When tetragonal BeS2Zn(110) [I-42d] (5.4 Å thick film) is calculated with r²SCAN, the surface electron affinity is 3.6 eV.

When the (100) surface of Sn2Se3 [Pnma] (ending in Sn (out of SnSe) over Se (out of SnSe), Se, Sn (out of SnSe), Se (out of SnSe) and SnSe, from the bulk band edges) is calculated with r2SCAN+rVV10, the surface electron affinity is 4.4 eV.

We ran r2SCAN+rVV10 on cubic Au3Bi4Nd3(110) [I-43d] (outermost layer half a plane of Bi, subsurface NdAu, from the bulk band edges) (remark: 4f levels left out) and found that its surface electron affinity is 4.0 eV.

When rhombohedral Nb2O8Sr3(01-12) [R-3m] (outermost layer O, subsurface SrO, from the bulk band edges) is calculated with r²SCAN, the surface electron affinity is 1.2 eV.

We ran r²SCAN on the (100) surface of Pb2MgWO6 [Fm-3m] (ending in half a plane of Pb2O2 over MgWO4, from the bulk band edges) and found that its surface electron affinity is 3.0 eV.

When monoclinic In2O5Sr2(100) [C2/m] (4.8 Å thick film) is calculated with PBEsol, the surface electron affinity is 2.8 eV.

When the (100) surface of Sr4Hf3O10 [I4/mmm] (ending in Sr4Hf3O10 over Sr4Hf3O10, from the bulk band edges) is calculated with HSE06, the surface electron affinity is 0.0 eV.

We ran r2SCAN+rVV10 on monoclinic B2S3(101) [P2_1/c] (outermost layer S (out of BS), subsurface B (out of BS), S, BS, B4S6, BS, S, BS, BS and S, from the bulk band edges) and found that its surface electron affinity is 4.2 eV.